Computed values

Calculations on C15H14Cl2N2O2 (space group P-1) with r2SCAN+rVV10 yield an electron effective mass of 2.90 m0. Calculations on C16H6S6 (space group C2/c) (at 3 GPa) with EV93 yield an electron effective mass of 2.70 m0. Calculations on PbSnS2 (space group Amm2) (+1% biaxial strain in the (001) plane) with DFT (LDA) (remark: doubtful) yield an electron effective mass of 0.20 m0. With WC, we obtain for InZn2AgS4 (space group I-42m) an electron effective mass of 0.13 m0. Calculations on CuCeNaTe3 (space group Cmcm) with r2SCAN+rVV10 yield an electron effective mass of 49.00 m0. With v2-sregTM, we obtain for ZnLiSBr (space group P3m1) an electron effective mass of 0.23 m0. Calculations on SnSrN2 (space group I-42d) with mBJ yield an electron effective mass of 0.34 m0. Calculations on C6H13ClN2 (space group Cmc21) (at 2 GPa) with r2SCAN+D3(BJ) (remark: doubtful: two programs disagree under rVV10) yield an electron effective mass of 1.10 m0. Calculations on cubic perovskite strontium zirconium oxide with DFT-r2SCAN yield an electron effective mass of 0.55 m0. Calculations on CsRhSeS (space group R3m) with DFT-HSE06 (remark: doubtful) yield an electron effective mass of 0.35 m0. With r2SCAN+rVV10, we obtain for Rb2SiSe3 (space group C2/m) an electron effective mass of 0.91 m0. With DFT-r2SCAN, we obtain for HfCuKSe2S (space group Cmcm) an electron effective mass of 0.59 m0. Calculations on C22H24O6S2 (space group P-1) with r2SCAN+rVV10 yield an electron effective mass of 8.90 m0. With r2SCAN+rVV10, we obtain for C10H9CuN3O6PV (space group P-1) an electron effective mass of 18.00 m0. With DFT-r2SCAN, we obtain for Hg2Pb3SSe4 (space group R3m) an electron effective mass of 0.17 m0. Calculations on ordered AuBr0.75Cl0.25 (space group Cmm2) with r2SCAN+rVV10 yield an electron effective mass of 0.79 m0.